First-principles data

r2SCAN+rVV10 gives cubic dititanium carbide a net moment per formula unit of 0.00 μB.
r2SCAN+rVV10 predicts that AsBiGaKSb2 (Pnma) has a net moment per formula unit of 0.00 μB.
r2SCAN+U gives FeNi2O6Sb (R3) a net moment per formula unit of 0.00 μB.
r2SCAN+U gives GdWO4Br (P-1) (remark: the magnetic order is undecided) a net moment per formula unit of 0.00 μB.